Formula	Space group	Functional	Volume of the conventional unit cell (Z = 2) [Å³]
Au3NaO4	C2/m	DFT-r2SCAN	240.8